DFT results

When 1T-HfSe$_{2}$ (space group P$\bar{3}$m1, no. 164) is calculated with r2SCAN + SOC (remark: The undoped crystal's own electrons and holes change the coefficient by 10 μV/K or more up to 10¹⁸ per cm³ at 600 K and up to 10¹⁹ at 900 K, and the second set's often at heavier doping and lower temperature too. Those values hang on the gap, and on giving electrons and holes the same relaxation time. r2SCAN usually makes a gap too narrow. HSE06 gives these bands a gap of 0.96 eV), the intrinsic a-axis thermopower at 600 K is -96 μV/K, the intrinsic a-axis thermopower at 900 K is -108 μV/K, the intrinsic c-axis thermopower at 600 K is 435 μV/K and the intrinsic c-axis thermopower at 900 K is 363 μV/K. We ran r2SCAN + SOC on ZrSiSe (space group P4/nmm) (remark: The undoped crystal's own electrons and holes change the coefficient by 10 μV/K or more up to 10²⁰ per cm³ at 300 K, up to 10²⁰ at 600 K and up to 10²¹ at 900 K, and the second set's often at heavier doping and lower temperature too. Those values hang on the overlap, and on giving electrons and holes the same relaxation time. r2SCAN can close a real gap. HSE06 gives these bands no gap) and found that its undoped Seebeck coefficient at 600 K is 12 μV/K and its undoped Seebeck coefficient at 900 K is 15 μV/K.